{"formula": "Ag2 La2 O2 Se1 Te1", "sg": "P4mm, No. 99", "xc": "DFT (r2SCAN)", "B/G ratio": 2.05, "longitudinal sound velocity [km/s]": 4.03, "speed of sound (transverse waves) [km/s]": 2.19, "mean acoustic wave velocity [km/s]": 2.45, "Debye temperature [K]": 263, "κ_L,min [W/m-K]": 0.61}